When Ag₃SnTe₃ [R3̄] is calculated with r²SCAN, the bulk modulus is 37 GPa.
When NbMoPt₆ [Pmm2] is calculated with r²SCAN, the calculated VBM–CBM gap is 0.00 eV.
We ran r²SCAN on BaYZn₃GaO₇ [P6₃mc] and found that its ⟨q_Bader⟩(Ba) is 1.61 e, its ⟨q_Bader⟩(Y) is 2.26 e, its ⟨q_Bader⟩(Zn) is 1.26 e, its ⟨q_Bader⟩(Ga) is 1.89 e and its ⟨q_Bader⟩(O) is -1.36 e.
When bilayer GeAs is calculated with r2SCAN+rVV10 (remark: this method failed a lab check: normal stiffness), the normal traction–separation stiffness is 33.9 GPa/nm.
When interstitial Ca in CaSeO4 [I41/a] (in equilibrium with the phases into which the crystal would decompose) is calculated with r2SCAN with HSE06 band edges (remark: further charges may be stable), the formation energy E_f of the defect with charge +1 for a Fermi level at the top of the valence band is 2.43 eV and the formation energy E_f of the defect with charge 0 for a Fermi level at the top of the valence band is 5.71 eV.
We ran HSE on Cs₂RbTlCl₄ [I4/mmm] (-1% uniaxial strain along [001]) and found that its strain averaged over the two transverse directions is 0.153 %.
We ran r2SCAN+D3(BJ) on HfZrSe2Te2 [P-3m1] and found that its lowest zone-center optical phonon frequency (negative if imaginary) is 21.49 cm^-1.
We ran r2SCAN shifted to the HSE06 gap+SOC on K₅AuPoO₂ [P4/mmm] and found that its calculated excess of the optical onset over the energy gap is 0.62 eV, its absorption threshold for vertical transitions at α = 10 μm⁻¹ is 3.26 eV, its optical absorption coefficient for vertical transitions at a wavelength of 589 nm is 0.00 per μm and its photovoltaic efficiency limit of a 0.5 μm film from direct optical transitions is 7.8 %.